Computed values

We ran r2SCAN on tetragonal Ti3Mn2Co (space group P4/mmm, no. 123) and found that its mean sphere-integrated spin moment per Mn atom is 1.34 μB and its mean sphere-integrated spin moment per Co atom is 1.03 μB.

When monoclinic Ba3GaSb (space group C2/m, no. 12) is calculated with r2SCAN, the mean sphere-integrated spin moment per Ga atom is 0.08 μB.